Within r2SCAN+rVV10 and r2SCAN, BiScS2 (P1) is found to have a maximum longitudinal piezoelectric modulus e of 1.69 C/m2, a magnitude of the piezoelectric charge constant under hydrostatic pressure of 16.4 pC/N, a largest electromechanical coupling k_t² of 10.8 %, a maximum thickness-shear electromechanical coupling coefficient k² of 16.7 %, a highest e_31,f under substrate clamping of 0.92 C/m2 and a highest figure of merit for piezoelectric energy harvesting of 3.9 GPa.